Simulation summary

Formula & Theory & Minimum interfacial distance [Å] \\
\hline
trigonal GeO$_{2}$(10$\bar{1}$1) on a tetragonal ZrGeO$_{4}$(001) substrate & r2SCAN+rVV10 & 1.83 \\